Simulation summary

perovskite GdScO$_3$ (100) with a cubic Yb (110) overlayer; r2SCAN+rVV10; minimum interfacial distance: 2.15 angstrom; interface dipole potential step ΔV: 0.144 eV
α-CdP$_2$ (100) with a tetragonal Zr$_2$Si (101) overlayer; r2SCAN+rVV10; minimum interfacial distance: 2.52 angstrom; interface dipole potential step ΔV: -0.48 eV
R-3c CaCO3(10-14) on P3221 SiO2(10-10); r2SCAN+rVV10; minimum interfacial distance: 1.66 angstrom
rhombohedral Bi$_2$Te$_2$Se (0001) with a hexagonal Nb$_2$GaC (0001) overlayer; r2SCAN+rVV10; minimum interfacial distance: 2.77 angstrom; interface dipole potential step ΔV: 0.399 eV
P-6m2 MoC(10-10) on R-3m Ge4As2Te7(0001); r2SCAN+rVV10; minimum interfacial distance: 2.22 angstrom; interface dipole potential step ΔV: 0.86 eV
cubic InP (100) with a cubic TiC (100) overlayer; r2SCAN+rVV10; minimum interfacial distance: 1.77 angstrom; interface dipole potential step ΔV: -0.73 eV
cubic YN (100) with a cubic Fe (110) overlayer; r2SCAN+rVV10; minimum interfacial distance: 1.99 angstrom; interface dipole potential step ΔV: 2.10 eV
orthorhombic La$_3$TaO$_7$ (001) with a cubic LaS (100) overlayer; r2SCAN+rVV10; minimum interfacial distance: 2.32 angstrom; interface dipole potential step ΔV: -0.386 eV
Pm-3m YPd3(111) on Fm-3m Mg2Si(111); r2SCAN+rVV10; minimum interfacial distance: 2.43 angstrom; interface dipole potential step ΔV: 1.24 eV
cubic Si (111) with a trigonal La$_2$O$_3$ (0001) overlayer; r2SCAN+rVV10; minimum interfacial distance: 1.69 angstrom
rhombohedral B$_6$P (10$\bar{1}$1) with a cubic NbC (100) overlayer; r2SCAN+rVV10; minimum interfacial distance: 1.66 angstrom; interface dipole potential step ΔV: -2.03 eV
zinc-blende BeTe (110) with a 1T-PdTe$_2$ (0001) overlayer; r2SCAN+rVV10; minimum interfacial distance: 2.70 angstrom; interface dipole potential step ΔV: 0.104 eV